tetragonal U2BC2 (space group I4/mmm) by r2SCAN -> E_compound − E_competing phases -23 meV/atom, electronic density of states at the Fermi level N(E_F) 0.67 per eV per atom
BeHPO4·5H2O (space group P1) by r2SCAN+rVV10 -> E_compound − E_competing phases 12 meV/atom, crystal binding energy relative to isolated atoms 4.14 eV atom⁻¹